A neutral missing S atom (VS) in AlPSSe3 in #1 (cell size N_atoms = 36) was studied in HSE06, where its mean outward displacement of first-shell atoms from the defect site equals -0.324 angstrom and its maximum host-atom displacement Δr_max equals 0.550 angstrom.
Within r2SCAN, a neutral missing Bi atom (VBi) (site 1 of 2) in Sr8PtBi5 in #82 (cell size N_atoms = 28) is found to have a mean outward displacement of first-shell atoms from the defect site of 0.131 angstrom and a maximum host-atom displacement Δr_max of 0.210 angstrom.